crystal & space group & theory & maximum polar LO phonon wavenumber [1/cm] \\
\hline
Sr5TeSe4 & I4/m & r2SCAN and r2SCAN+rVV10 & 200 \\
Gd$_{2}$Cl$_{3}$ (gadolinium sesquichloride) & C2/m, #12 & r2SCAN+rVV10 and HSE06 & 244 \\
monoclinic indium monoselenide & - & r2SCAN and r2SCAN+rVV10 & 203 \\
MgVSi2O6 & C2/c & r2SCAN+U and HSE06 & 1149 \\